DFT results

Within r2SCAN+U, VCrIn2O6 (space group No. 146) is found to have a unit cell volume (hexagonal axes) of 335.4 Å³, a number of atoms in the cell of 30 and a volume per atom of 11.18 Å³.
Within PBE+D3(BJ), SnZrS4 (space group No. 10) is found to have a unit cell volume (6 atoms) of 133.6 Å³.
NbV5Ta (space group No. 2) was studied in PET-OMat-S (machine-learned potential), where its unit cell volume equals 209.5 Å³ and its number of formula units Z equals 2.
zinc-blende FeN (space group No. 216) was studied in PBEsol, where its unit cell volume equals 73.41 Å³, its number of formula units Z equals 4 and its volume per atom equals 9.177 Å³.
Within r²SCAN, NiLa2BaO5 (space group No. 140) is found to have a unit cell volume (36 atoms) of 549.7 Å³ and a volume per atom of 15.27 Å³.
Zr2WVC4 (space group R3m) was studied in r²SCAN, where its unit cell volume (hexagonal axes, 24 atoms) equals 270.3 Å³.
CoFeTi2O6 (space group No. 146) was studied in PBE, where its unit cell volume (hexagonal axes) equals 313.2 Å³, its number of atoms in the cell equals 30 and its volume per atom equals 10.44 Å³.
AlNdB4 (space group No. 65) was studied in r²SCAN, where its unit cell volume (24 atoms) equals 261.4 Å³.
Cu3K2CsAs2 (space group No. 166) was studied in TM, where its unit cell volume (hexagonal axes) equals 591.5 Å³, its number of formula units Z equals 3 and its volume per atom equals 24.65 Å³.
Within PBEsol, W4Ta (space group No. 166) is found to have a unit cell volume (hexagonal axes, Z = 3) of 238.3 Å³ and a volume per atom of 15.88 Å³.
fcc La was studied in PBEsol, where its unit cell volume equals 136.7 Å³ and its number of atoms in the cell equals 4.
SiSn (space group No. 8) was studied in PBEsol, where its unit cell volume equals 318.9 Å³ and its number of formula units Z equals 6.
Within SevenNet-0 (machine-learned potential), Ir3Fe (space group No. 221) (remark: not the ground state) is found to have a unit cell volume of 55.10 Å³ and a number of formula units Z of 1.
Within PET-OMat-S (machine-learned potential), ZnTl2La3 (space group No. 164) is found to have a unit cell volume of 182.1 Å³, a number of formula units Z of 1 and a volume per atom of 30.34 Å³.
LiScGe (space group No. 186) was studied in PBEsol, where its unit cell volume (6 atoms) equals 99.82 Å³.
HfTa2C3 (space group Immm) was studied in r²SCAN, where its unit cell volume equals 138.0 Å³ and its number of formula units Z equals 2.
Within GFN1-xTB (tight binding), TiS2 (space group No. 205) is found to have a unit cell volume (Z = 4) of 198.3 Å³ and a volume per atom of 16.52 Å³.
Within r²SCAN, Sn2Sc (space group No. 63) is found to have a unit cell volume of 283.2 Å³ and a number of atoms in the cell of 12.
Within r²SCAN, Pb2Sr (space group No. 74) is found to have a unit cell volume (Z = 4) of 412.8 Å³ and a volume per atom of 34.40 Å³.
Within r2SCAN+rVV10, PtRhLa4Br2 (space group No. 10) is found to have a unit cell volume of 238.8 Å³, a number of atoms in the cell of 8 and a volume per atom of 29.85 Å³.
Ga2Fe3Ti (space group No. 123) was studied in r²SCAN (remark: doubtful: it relaxed to a cell whose proportions differ from the given one's by over 8%), where its unit cell volume (6 atoms) equals 79.39 Å³.
Within r2SCAN+rVV10, LaInO3 (space group P63/mmc) is found to have a unit cell volume of 155.6 Å³ and a number of formula units Z of 2.
Ga2SeS4 (space group I4/m) was studied in PBEsol, where its unit cell volume (14 atoms) equals 296.2 Å³.
Within HSE06, Al2NbHf3 (space group No. 12) is found to have a unit cell volume (12 atoms) of 231.2 Å³ and a volume per atom of 19.26 Å³.
Within r2SCAN+D3(BJ), monoclinic InSe (space group C2/m) is found to have a unit cell volume (Z = 4) of 214.8 Å³.
K3RbCs2F6 (space group No. 12) was studied in r²SCAN, where its unit cell volume equals 529.2 Å³ and its number of atoms in the cell equals 24.
Within MACE-MPA-0 (machine-learned potential), tetragonal Pt2Si (remark: doubtful) is found to have a unit cell volume (6 atoms) of 93.68 Å³.
BaLiBr3 (space group No. 140) was studied in r2SCAN+rVV10, where its unit cell volume equals 554.0 Å³ and its number of formula units Z equals 4.
Within HSE06, W2InGaO8 (space group Imm2) is found to have a unit cell volume of 270.1 Å³ and a number of formula units Z of 2.
PtNi2IrSc2 (space group No. 15) was studied in PET-OMat-S (machine-learned potential), where its unit cell volume equals 370.3 Å³, its number of atoms in the cell equals 24 and its volume per atom equals 15.43 Å³.
Within PBEsol, Ta10W8CoRu (space group I4/mmm) is found to have a unit cell volume of 647.4 Å³ and a number of atoms in the cell of 40.
lammerite (Cu3As2O8) (space group No. 14) was studied in r²SCAN, where its unit cell volume (Z = 2) equals 293.5 Å³ and its volume per atom equals 11.29 Å³.